Calculated properties

NbTe$_4$W, isolated sheet, +0.5% uniaxial strain in its plane, at right angles to a shortest lattice vector / DFT (PBEsol) / density of states within about 0.2 eV of the Fermi energy: 0.715 states/eV per atom / strain energy per atom: 0.216 meV/atom / 2D uniaxial stress σ (positive in tension): 0.393 N/m
NW$_3$ (space group P6$_3$22), on the lattice of Ti3N / DFT (PBEsol) / density of states within about 0.2 eV of the Fermi energy: 0.533 states/eV per atom
AsSb$_2$Sc$_4$Te (space group Cmmm), on the lattice of Sc4Bi2AsTe / SG4 / density of states within about 0.2 eV of the Fermi energy: 0.358 states/eV per atom
AsN$_3$NbTa$_3$ (space group Cm) / DFT-LDA / density of states within about 0.2 eV of the Fermi energy: 0.075 states/eV per atom
ZrPtPdIn (space group F-43m), (110) surface, 6.9 Å film / DFT (PBEsol) / density of states within about 0.2 eV of the Fermi energy: 0.568 states/eV per atom
Nb8Rh (space group I4/mmm) / r2SCAN+D3(BJ) / density of states within about 0.2 eV of the Fermi energy: 0.816 states/eV per atom
Al$_6$RuSi$_2$ (space group P$\bar{6}$2m) / r2SCAN+SOC / density of states within about 0.2 eV of the Fermi energy: 0.284 states/eV per atom
CdPd$_2$Y$_3$ (space group P4/mmm) / DFT (PBEsol) / density of states within about 0.2 eV of the Fermi energy: 0.666 states/eV per atom
HfZr$_2$ (space group P6/mmm), -0.5% biaxial strain in the (0001) plane / AM05 / density of states within about 0.2 eV of the Fermi energy: 0.754 states/eV per atom / Fermi velocity averaged over the Fermi surface: 3.891 10⁵ m/s / strain energy per atom: 0.926 meV/atom / avg. in-plane stress (+ = tension): -1.240 GPa
Al$_3$Ru$_2$Zn (space group Cmmm) / DFT-LDA / density of states within about 0.2 eV of the Fermi energy: 0.359 states/eV per atom
Fe4GaGe3 (space group R3) / TM / density of states within about 0.2 eV of the Fermi energy: 0.696 states/eV per atom / spin polarisation in the vicinity of the Fermi level: -73.91 % / maximum atom-resolved spin moment: 1.470 μ_B
InPdSn (space group Ima2) / DFT-LDA / density of states within about 0.2 eV of the Fermi energy: 0.360 states/eV per atom